compound & space group & theory & Drude plasma energy ħΩ_p [eV] & rms band velocity at the Fermi level [×10⁵ m/s] & interconnect figure of merit ρλ [×10⁻¹⁶ Ω m²] & min. plasma freq. [eV] & largest principal value of ωp [eV] & best-axis ρλ [×10⁻¹⁶ Ω m²] \\
\hline
La3Mg4Pt4 & Immm & DFT (r2SCAN) & 3.07 & 3.89 & 21.7 & 2.60 & 3.59 & 17.1 \\